Within HSE06, elpasolite Rb2KGaF6 (space group Fm-3m, #225) is found to have a unit cell volume of 698.8 Å³ and a number of atoms in the cell of 40.
Sc2Pt2In (space group P4/mbm, #127) was studied in r2SCAN, where its volume of the unit cell equals 190.3 Å³, its number of atoms in the cell equals 10 and its volume per atom equals 19.03 Å³.
Within PBE+U, Na2NiC2O6 (space group R-3, #148) is found to have a conventional cell volume (hexagonal axes, Z = 3) of 351.1 Å³ and a volume per atom of 10.64 Å³.
Within LDA, KMnSe2 (space group I-4m2, #119) is found to have a unit-cell volume of 194.5 Å³, a number of atoms in the cell of 8 and a volume per atom of 24.31 Å³.
Within r2SCAN, CsSrH3 (space group Pm-3m, #221) is found to have a unit cell volume of 114.9 Å³ and a number of atoms in the cell of 5.
BaRu2SiP (space group I4mm, #107) was studied in PBEsol, where its cell volume (Z = 2) equals 192.8 Å³ and its volume per atom equals 19.28 Å³.
HfTaB4 (space group P6/mmm, #191) was studied in r2SCAN, where its unit cell volume equals 56.82 Å³ and its number of atoms in the cell equals 6.
Within LDA, Mg7ZnGe4 (space group P-43m, #215) is found to have a cell volume V of 244.2 Å³ and a number of formula units Z of 1.